Q: What does r2SCAN+U give for copper chromium plutonium oxide (CuCr2PuO8) [#65]?
A: The calculated energy gap for the semiconducting spin direction is 2.04 eV.

Task: estimate the r2SCAN meta-GGA result for intermetallic Mg9InSn2 [#123].
Answer: bulk modulus B 47 GPa

Q: What does HSE06+D3 give for COS [#160] (under 3 GPa pressure)?
A: The calculated lowest direct band-gap energy E_dir is 5.855 eV and the mh* (harmonic average over directions) is 2.684 m₀.

Q: What does r2SCAN meta-GGA give for intermetallic Er2Ni2In [#127]?
A: The 5p-projected electron count per In site in the occupied bands is 2.4 and the In 5p-band center vs. EF (occupied states) is -2.45 eV.

Q: What does r2SCAN+rVV10 give for P63mc AlN(11-20) on Fd-3m C(110)?
A: The work of interfacial separation is 2.40 J/m2 and the minimum atom–atom distance between film and substrate is 1.45 Å.

Q: What does DD-r2SCANH with spin-orbit coupling give for lithium lutetium oxide (Li10Lu10O19) [#44]?
A: The calculated bandgap energy is 2.48 eV.

Q: What does r2SCAN+D3(BJ) give for C8H4N2Se2 [#14] (under 0.5 GPa pressure)?
A: The cell volume per atom is 11.8 Å³ per atom.

Q: What does HSE06+BSE give for MoO3-II (uniaxial [100] strain of +3%, laterally clamped)?
A: The electron–hole binding energy of the lowest direct excitonic state is 1.548 eV, the energy of the first bright exciton is 3.849 eV and the n(589 nm) with excitonic effects is 2.391.
Experiment gives unstrained MoO3 (Pnma) a refractive index of 2.3.

Q: What does HSE06 hybrid DFT give for C incorporated on the O sublattice in V2O3(SeO4)2 [#15] (Wyckoff position 8f (0.24, 0.15, 0.28)) (remark: further charges may be stable)?
A: The (4+/2+) defect level above the top of the valence band is 1.31 eV, the (4+/2+) defect level below the bottom of the conduction band is 2.42 eV, the (2+/+) defect level above the top of the valence band is 2.37 eV and the (2+/+) defect level below the bottom of the conduction band is 1.37 eV.

Q: What does r2SCAN+U give for grattarolaite (Fe3O3(PO4)) [R3m]?
A: The average self-force constant of Fe is 291 N/m, the average self-force constant of P is 969 N/m and the average self-force constant of O is 294 N/m.

Q: What does r2SCAN with HSE06 band edges give for Zr on Nd's site in BaNdGaO4 [P212121] (in the growth that favours it most)?
A: The defect formation energy at the valence band maximum (q = +1) is -1.34 eV and the defect formation energy at the valence band maximum (q = -1) is 6.78 eV.

Q: What does r2SCAN, against HSE06's band edges give for Si on V's site in tetragonal scheelite BiVO4 [I41/a]?
A: The donor transition level below the conduction band minimum is 3.01 eV, the dopant acceptor level above the VBM is 0.35 eV and the depth ΔE of the deepest defect level from the closer of Ec and Ev is 0.35 eV.

Task: estimate the r2SCAN meta-GGA result for FeZn2Al [I4/mmm].
Answer: (ρλ)_max (worst transport axis) 24.5 ×10⁻¹⁶ Ω m²

Q: What does r2SCAN with HSE06 band edges give for interstitial H in RhF3 [R-3c]?
A: The 0–0 transition energy for hole capture starting from charge state 0 is 2.06 eV, the lattice relaxation energy for hole capture by the 0 charge state is 0.13 eV, the luminescence band maximum for radiative capture of a hole by the defect with charge 0 is 1.93 eV and the 300 K emission peak width (FWHM) for capture of a VBM hole by the 0 charge state is 0.20 eV.

Q: What does r2SCAN+U give for Fe3F8·2H2O [#2]?
A: The me* (DOS) is 38 m₀, the 300 K effective density of conduction-band states NC is 5.9e+21 per cm³, the energy separation to the next conduction band of the same spin is 0.00 eV, the E_CBM(opposite spin) − E_CBM is 0.01 eV, the hole mass is 37 m₀ and the valence-band density-of-states effective mass is 14 m₀.

Q: What does PET-OMAD-S (machine-learned potential) give for zirconium nickel phosphide (ZrNi2P2) [#164]?
A: The elastic stiffness coefficient c44 is 59.74 GPa, the ν_VRH is 0.328, the longitudinal wave speed cL in a polycrystal is 6.215 km s⁻¹, the transverse acoustic velocity vT in polycrystalline form is 3.144 km s⁻¹ and the Debye characteristic temperature from elastic data is 435.0 K.